First-principles data

We ran r2SCAN on Y2GaSn (space group P2_1/m) and found that its stiffness coefficient c46 is 13.9 GPa.

When La8SiAs5 (space group I-4) is calculated with r²SCAN+rVV10, the stiffness coefficient c16 is 0.6 GPa.

When K2Si4O9 (space group P63/m) is calculated with r2SCAN, the stiffness coefficient c11 is 182 GPa, the stiffness coefficient c12 is 29.7 GPa, the stiffness coefficient c13 is 58.1 GPa, the stiffness coefficient c33 is 285 GPa and the stiffness coefficient c44 is 46.6 GPa.

We ran r²SCAN+rVV10 on La4AsTe7 (space group P-4m2) and found that its stiffness coefficient c11 is 102 GPa, its stiffness coefficient c12 is 55.2 GPa, its stiffness coefficient c13 is 33.6 GPa, its stiffness coefficient c33 is 102 GPa, its stiffness coefficient c44 is 29.6 GPa and its stiffness coefficient c66 is 42.3 GPa.

When PtS2 (space group Pnma) is calculated with r2SCAN, the stiffness coefficient c44 is 41.8 GPa, the stiffness coefficient c55 is 65.0 GPa and the stiffness coefficient c66 is 40.4 GPa.

We ran r²SCAN+rVV10 on C8H18O12U (space group P-1) and found that its stiffness coefficient c11 is 53.7 GPa, its stiffness coefficient c12 is 10.3 GPa, its stiffness coefficient c13 is 8.4 GPa, its stiffness coefficient c22 is 21.1 GPa, its stiffness coefficient c23 is 11.9 GPa and its stiffness coefficient c33 is 29.0 GPa.

We ran r2SCAN on YBi7Ti6O24 (space group P1) and found that its stiffness coefficient c45 is -0.6 GPa, its stiffness coefficient c46 is -0.1 GPa and its stiffness coefficient c56 is 3.6 GPa.

We ran r²SCAN+rVV10 on C14H10O4N2 (space group P-1) and found that its stiffness coefficient c44 is 56.2 GPa, its stiffness coefficient c55 is 16.3 GPa, its stiffness coefficient c66 is 13.2 GPa, its stiffness coefficient c14 is 6.9 GPa, its stiffness coefficient c15 is 3.6 GPa and its stiffness coefficient c16 is 2.0 GPa.

When Sr2IrAuN (space group P4/mmm) is calculated with r2SCAN, the stiffness coefficient c11 is 118 GPa, the stiffness coefficient c12 is 28.4 GPa, the stiffness coefficient c13 is 37.0 GPa, the stiffness coefficient c33 is 371 GPa, the stiffness coefficient c44 is 24.5 GPa and the stiffness coefficient c66 is 24.8 GPa.

When YMoN3 (space group Cmcm) is calculated with r2SCAN, the stiffness coefficient c44 is 51.5 GPa, the stiffness coefficient c55 is 78.9 GPa and the stiffness coefficient c66 is 68.6 GPa.

We ran r2SCAN on Sr2AlTiS5 (space group Cmc21) and found that its stiffness coefficient c44 is 26.1 GPa, its stiffness coefficient c55 is 42.2 GPa and its stiffness coefficient c66 is 36.7 GPa.

We ran r²SCAN+U and HSE06 on Sr3Co2O5Cl2 (space group Imm2) and found that its stiffness coefficient c11 is 163 GPa, its stiffness coefficient c12 is 42.4 GPa, its stiffness coefficient c13 is 82.3 GPa, its stiffness coefficient c22 is 69.1 GPa, its stiffness coefficient c23 is 44.1 GPa and its stiffness coefficient c33 is 149 GPa.

When MnV3Sb2(PO4)6 (space group P1) is calculated with r²SCAN+U, the stiffness coefficient c45 is 1.3 GPa, the stiffness coefficient c46 is 0.7 GPa and the stiffness coefficient c56 is -1.7 GPa.

We ran r2SCAN on Rb2B4O7 (space group P-1) and found that its stiffness coefficient c44 is 22.9 GPa, its stiffness coefficient c55 is 27.6 GPa, its stiffness coefficient c66 is 19.0 GPa, its stiffness coefficient c14 is -4.8 GPa, its stiffness coefficient c15 is 0.4 GPa and its stiffness coefficient c16 is -6.8 GPa.

When MnTiTe3 (space group R-3) is calculated with r²SCAN+rVV10, the stiffness coefficient c15 is 1.7 GPa.

We ran r²SCAN+rVV10 on C11H9ClN2 (space group P-1) and found that its stiffness coefficient c24 is -1.0 GPa, its stiffness coefficient c25 is 0.9 GPa, its stiffness coefficient c26 is -3.1 GPa, its stiffness coefficient c34 is -4.0 GPa, its stiffness coefficient c35 is 0.2 GPa and its stiffness coefficient c36 is 0.2 GPa.

We ran r²SCAN+rVV10 on AuNb2Te4 (space group P3m1) and found that its stiffness coefficient c11 is 90.3 GPa, its stiffness coefficient c12 is 20.5 GPa, its stiffness coefficient c13 is 33.4 GPa, its stiffness coefficient c33 is 78.4 GPa, its stiffness coefficient c44 is 16.2 GPa and its stiffness coefficient c14 is -1.1 GPa.

When Sr2CuZn4Ga3 (space group P-4m2) is calculated with r2SCAN, the stiffness coefficient c11 is 118 GPa, the stiffness coefficient c13 is 48.1 GPa, the stiffness coefficient c33 is 90.3 GPa and the stiffness coefficient c66 is 21.3 GPa.

We ran r2SCAN on CaAl2Si6O16 (space group P1) and found that its stiffness coefficient c44 is 26.3 GPa, its stiffness coefficient c55 is 33.2 GPa, its stiffness coefficient c66 is 29.7 GPa, its stiffness coefficient c14 is -6.5 GPa, its stiffness coefficient c15 is -1.5 GPa and its stiffness coefficient c16 is -9.5 GPa.

We ran r²SCAN+rVV10 on C8H18Cu2I2N2 (space group P2_1/c) and found that its stiffness coefficient c44 is 3.3 GPa, its stiffness coefficient c55 is 3.8 GPa, its stiffness coefficient c66 is 3.1 GPa, its stiffness coefficient c15 is 0.9 GPa, its stiffness coefficient c25 is -0.5 GPa and its stiffness coefficient c35 is 0.4 GPa.

We ran r2SCAN on Zr3SiO8 (space group I-42m) and found that its stiffness coefficient c11 is 366 GPa, its stiffness coefficient c12 is 230 GPa, its stiffness coefficient c13 is 131 GPa, its stiffness coefficient c33 is 352 GPa, its stiffness coefficient c44 is 7.1 GPa and its stiffness coefficient c66 is 109 GPa.

When TaAl28 (space group I-43m) is calculated with r2SCAN, the stiffness coefficient c11 is 150 GPa, the stiffness coefficient c12 is 62.4 GPa and the stiffness coefficient c44 is 10.6 GPa.

We ran r2SCAN on Ti5VC3 (space group C2/m) and found that its stiffness coefficient c11 is 374 GPa, its stiffness coefficient c12 is 96.0 GPa, its stiffness coefficient c13 is 149 GPa, its stiffness coefficient c22 is 399 GPa, its stiffness coefficient c23 is 95.5 GPa and its stiffness coefficient c33 is 374 GPa.

When Pt2Cu3Zn4 (space group C2/m) is calculated with r2SCAN, the stiffness coefficient c11 is 234 GPa, the stiffness coefficient c12 is 146 GPa, the stiffness coefficient c13 is 113 GPa, the stiffness coefficient c22 is 205 GPa, the stiffness coefficient c23 is 139 GPa and the stiffness coefficient c33 is 230 GPa.

When Zr3PdPt2Zn2In (space group Amm2) is calculated with r2SCAN, the stiffness coefficient c11 is 169 GPa, the stiffness coefficient c12 is 128 GPa, the stiffness coefficient c13 is 126 GPa, the stiffness coefficient c22 is 230 GPa, the stiffness coefficient c23 is 109 GPa and the stiffness coefficient c33 is 226 GPa.

We ran r²SCAN+rVV10 on C24H20Cd2Cl2N12O2 (space group P-1) and found that its stiffness coefficient c44 is 8.1 GPa, its stiffness coefficient c55 is 6.2 GPa, its stiffness coefficient c66 is 9.2 GPa, its stiffness coefficient c14 is -3.4 GPa, its stiffness coefficient c15 is -5.8 GPa and its stiffness coefficient c16 is 3.8 GPa.

We ran r2SCAN on Sr3Rh2 (space group Cmmm) and found that its stiffness coefficient c11 is 85.8 GPa, its stiffness coefficient c12 is 26.3 GPa, its stiffness coefficient c13 is 17.0 GPa, its stiffness coefficient c22 is 37.9 GPa, its stiffness coefficient c23 is 22.6 GPa and its stiffness coefficient c33 is 59.5 GPa.

We ran r²SCAN+U and HSE06 on Na2CoGeO4 (space group Pc) and found that its stiffness coefficient c46 is 1.4 GPa.

When SrCa3Sn4O12 (space group Pm) is calculated with r2SCAN, the stiffness coefficient c11 is 265 GPa, the stiffness coefficient c12 is 103 GPa, the stiffness coefficient c13 is 119 GPa, the stiffness coefficient c22 is 282 GPa, the stiffness coefficient c23 is 102 GPa and the stiffness coefficient c33 is 288 GPa.

When CaCoZn (space group Cm) is calculated with r2SCAN, the stiffness coefficient c11 is 107 GPa, the stiffness coefficient c12 is 36.4 GPa, the stiffness coefficient c13 is 22.7 GPa, the stiffness coefficient c22 is 128 GPa, the stiffness coefficient c23 is 53.8 GPa and the stiffness coefficient c33 is 97.1 GPa.

When SrPd4B (space group P6/mmm) is calculated with r2SCAN, the stiffness coefficient c11 is 194 GPa, the stiffness coefficient c12 is 92.1 GPa, the stiffness coefficient c13 is 79.2 GPa, the stiffness coefficient c33 is 232 GPa and the stiffness coefficient c44 is 38.1 GPa.

When Y3Cu2Ga4 (space group C2/m) is calculated with r2SCAN, the stiffness coefficient c11 is 166 GPa, the stiffness coefficient c12 is 57.2 GPa, the stiffness coefficient c13 is 33.4 GPa, the stiffness coefficient c22 is 179 GPa, the stiffness coefficient c23 is 54.6 GPa and the stiffness coefficient c33 is 153 GPa.